Within rev-vdW-DF2, Sn2W4TeS7Se4 [P1] is found to have a unit cell volume (18 atoms) of 387.5 Å³.
TiSi [P4/mmm] was studied in OFR2, where its unit cell volume (Z = 1) equals 28.34 Å³.
W3VZr2 [Cmmm] was studied in PBEsol, where its unit cell volume (12 atoms) equals 200.5 Å³ and its volume per atom equals 16.70 Å³.
TaMgLi3O5 [P-1] was studied in r²SCAN, where its unit cell volume equals 187.4 Å³ and its number of atoms in the cell equals 20.
Within PBE, Ga3PAs2 [P3m1] is found to have a unit cell volume of 276.7 Å³, a number of formula units Z of 2 and a volume per atom of 23.06 Å³.
W3NbC3 [Cm] was studied in r²SCAN, where its unit cell volume (14 atoms) equals 160.6 Å³.
PtMn [Pmma] was studied in PET-OMat-S (machine-learned potential) (remark: doubtful: it relaxed to a cell whose proportions differ from the given one's by over 8%), where its unit cell volume equals 60.85 Å³ and its number of formula units Z equals 2.
Within PET-OMAD-S (machine-learned potential), Pb3SnSe4 [Pm-3m] is found to have a unit cell volume (8 atoms) of 223.6 Å³.
Ga5AsSb4 [P4/mmm] was studied in LDA, where its unit cell volume equals 210.2 Å³, its number of formula units Z equals 1 and its volume per atom equals 21.02 Å³.
Within r²SCAN+D4, B3PN2 [Cmc2_1] is found to have a unit cell volume of 183.3 Å³ and a number of formula units Z of 4.
GaNb10Ge [C2/m] was studied in r²SCAN, where its unit cell volume (Z = 2) equals 419.2 Å³.
Within r²SCAN+rVV10, BaRbAsS4 [P2_1/m] is found to have a unit cell volume (Z = 2) of 406.0 Å³.
Within PBEsol, Bi3Au4AgBa2 [P-4m2] is found to have a unit cell volume of 269.3 Å³ and a number of atoms in the cell of 10.
Within MACE-MPA-0 (machine-learned potential), TaBa2RbO5 [Immm] is found to have a unit cell volume of 336.0 Å³ and a number of formula units Z of 2.
Al3Rh2Ir [P4/mmm] was studied in PET-MAD-S 1.6 (machine-learned potential), where its unit cell volume (Z = 1) equals 79.92 Å³ and its volume per atom equals 13.32 Å³.
SiGe2N4 [P2_1/m] was studied in SevenNet-0 (machine-learned potential), where its unit cell volume (Z = 2) equals 167.2 Å³.
Within HSE06+D3, Sn3PtSe2S6 [P-3m1] is found to have a unit cell volume (12 atoms) of 253.8 Å³.
InB2N3 [P3m1] was studied in rev-vdW-DF2, where its unit cell volume (12 atoms) equals 129.1 Å³ and its volume per atom equals 10.76 Å³.
NiCu3 [Fm-3m] was studied in OFR2, where its unit cell volume equals 176.9 Å³ and its number of atoms in the cell equals 16.
MoPd6Zn [P4/mmm] was studied in PBEsol, where its unit cell volume equals 115.1 Å³ and its number of formula units Z equals 1.
GaPdU [P-62m] was studied in PBEsol, where its unit cell volume equals 166.1 Å³ and its number of atoms in the cell equals 9.
Mg5HgBr12 [C2/m] was studied in r²SCAN+rVV10, where its unit cell volume equals 974.5 Å³, its number of atoms in the cell equals 36 and its volume per atom equals 27.07 Å³.
Within r²SCAN, C15 Fe2Zr is found to have a unit cell volume of 358.1 Å³ and a number of atoms in the cell of 24.
K3SmNb2O8 [P-3m1] was studied in r²SCAN, where its unit cell volume equals 252.7 Å³ and its number of atoms in the cell equals 14.